Simulation summary

When SmRuAsO (P4/nmm, #129) is calculated with r2SCAN meta-GGA, the density is 8.34 g/cm³, the energy above competing phases is -87 meV/atom and the states at Fermi level is 0.24 per eV per atom. When K2NbP2 (Ibam) is calculated with HSE06 hybrid DFT, the computed least direct gap is 0.82 eV. When ThGeP2N6 (P1, #1) is calculated with r2SCAN meta-GGA, the electronic permittivity is 5.81, the lowest optical vibration is 95 cm⁻¹, the highest vibration at Γ, with the longitudinal shift is 1102 cm⁻¹ and the width of negative permittivity between 770 and 1250 cm⁻¹ is 12 cm⁻¹. We ran r2SCAN meta-GGA on SrSb (P63/mmc) and found that its density is 4.65 g/cm³, its energy above competing phases is 20 meV/atom, its cohesive energy is 3.32 eV/atom and its states at Fermi level is 0.25 per eV per atom. We ran DFT-LDA on NaLiBe2N2 (Aea2) (compare: mixture) and found that its volume in LDA is 10.33 Å³ per atom and its formation energy in LDA is -0.920 eV per atom. We ran r2SCAN+U on NiSbO3F (Cc, #9) and found that its computed band gap is 1.58 eV. When NiAlSi2 (P3m1, #156) is calculated with r2SCAN, from the Fermi surface, the mean plasma frequency is 4.18 eV. When LuUC2 (R-3m, #166) is calculated with PBEsol, quasi-harmonic to first order, the mean linear thermal expansion at 300 K by PBEsol is 5.2 10⁻⁶/K, the mean linear thermal expansion from 300 to 1000 K by PBEsol is 5.9 10⁻⁶/K, the mean Grüneisen parameter at 300 K by PBEsol is 1.08 and the thermal pressure coefficient at 300 K by PBEsol is 2.70 MPa/K. We ran r2SCAN+rVV10 on BePdF6 (P-1, #2) and found that its volume is 11.2 Å³/atom. When MnCr2O4 (Fd-3m) is calculated with DFT (PBE) (remark: doubtful: it includes the strain energy of another functional's geometry), the formation energy is -1.87 eV/atom. When Rb2Ag2F5 (P4/mmm, #123) is calculated with r2SCAN meta-GGA, the density is 4.77 g/cm³, the energy above competing phases is 23 meV/atom, the cohesive energy is 3.32 eV/atom and the states at Fermi level is 0.28 per eV per atom. We ran PBEsol+DMFT at 1200 K with a fixed double counting on Mn2Co4InSb (P4/mmm, #123) (double counting: fixed, kelvin: 1200) and found that its magnetic ions' share of the states at the poorer edge of the gap by DMFT, taken as 0 if there is no gap or a wide band sets it is 0.0 %. We ran PBE+D3(BJ) on a 2D slab of palladium thiophosphate (P-3m1, #164) (1 layer) and found that its cleavage energy is 0.44 J/m2. When h-BN-type magnesium oxide is calculated with r2SCAN+rVV10, the density is 3.06 g/cm³, the energy above competing phases is 77 meV/atom and the cohesive energy is 5.28 eV/atom. In experiments on MgO (Fm-3m), the cohesive energy is 5.14 eV per atom. In experiments on MgO (periclase, Fm-3m), the density is 3.583 g/cm³. When HfIn2SiTe (P4/nmm, #129) is calculated with r2SCAN+rVV10, the density is 8.13 g/cm³, the energy above competing phases is 75 meV/atom, the cohesive energy is 4.31 eV/atom and the states at Fermi level is 0.28 per eV per atom. When antiperovskite Sc3SnC is calculated with r2SCAN, from the optical spectrum, the plasma energy of the free electrons is 3.01 eV. When MgHfN2 (I4_1/amd, #141) is calculated with r2SCAN meta-GGA, the density is 8.59 g/cm³, the energy above competing phases is -158 meV/atom and the cohesive energy is 6.09 eV/atom. When ordered Ta0.25Nb0.75C (Pm-3m, #221) is calculated with DFT (PBE) (remark: doubtful), the density of states within about 0.4 eV of the Fermi level is 0.353 states/eV per atom. When La5Lu3Hf8O28 (R32, #155) is calculated with r2SCANh, the formation energy is -3.85 eV/atom. When Li2MnN2H2 (Ibam) is calculated with r2SCAN meta-GGA, the formation energy is -0.55 eV/atom. We ran BEEF-vdW against the same mixture on Cs2AcSe2 (R-3m, #166) (compare: mixture) and found that its energy in BEEF-vdW above the mixture of its competing phases is 35 meV per atom. When TiCrB8 (Pmmm, #47) is calculated with r2SCAN meta-GGA, the largest atomic moment is 0.95 μB, the magnetisation is 0.00 T, the size of the spin polarisation at Fermi level is 0.0 % and the lead of parallel spins over the best other order is -54.5 meV per magnetic atom. We ran DFT (PBEsol) on RhNiTi2 (P4/mmm, #123) and found that its lowest optical phonon at the zone centre (negative if imaginary) is 77.67 cm⁻¹. We ran r2SCAN+rVV10 on YMn2Ge2 (I4/mmm, #139) and found that its formation energy is -0.60 eV/atom. We ran r2SCAN meta-GGA on BaMg3Zn2 (P6/mmm, #191) and found that its width of the hyperbolic range of photon energy is 0.00 eV, its chroma C* is 1, its lightness L* is 85, its redness a* is 1, its yellowness b* is -1 and its least plasma energy over polarisations is 4.51 eV. When La2PO2 (P-1) is calculated with r2SCAN meta-GGA, the magnetic moment is 0.00 μB/atom. We ran r2SCAN meta-GGA on chalcopyrite zinc tin phosphide (I-42d, #122) and found that its computed band gap is 1.25 eV. Experiment gives it a band gap of 1.45 eV (chalcopyrite). When fcc scandium dihydride is calculated with DFT-LDA, the density of states within about 0.2 eV of the Fermi level is 0.239 states/eV per atom and the mean Fermi velocity is 5.526 10⁵ m/s. When B3AsSe6 (Pa-3, #205) (gap: HSE06, wavelength: 405, thickness: 500) is calculated with an independent-particle absorption spectrum (r2SCAN, shifted to HSE06's gap), the computed height of the onset of absorption above the band gap is 0.18 eV, the refractive index at 405 nm is 2.63 and the birefringence at 405 nm is 0.000. We ran PET-OMAD-S (machine-learned potential) on La4P3Se (Pm-3m, #221) and found that its transverse speed of sound in a polycrystal is 1.944 km/s and its elastic Debye temperature is 216.8 K. When NaCl-type cesium bromide is calculated with r2SCAN+rVV10, the density is 3.75 g/cm³, the energy above competing phases is 42 meV/atom and the cohesive energy is 3.15 eV/atom. As measured, CsBr (Pm-3m) has a density of 4.43 g/cm³ (initial density of shock specimen) and a cohesive energy of 591 kJ/mol (heats of formation). We ran r2SCAN meta-GGA on UPd2Ga3 (P6/mmm, #191) and found that its density is 10.37 g/cm³, its energy above competing phases is -15 meV/atom, its cohesive energy is 4.30 eV/atom and its states at Fermi level is 0.41 per eV per atom.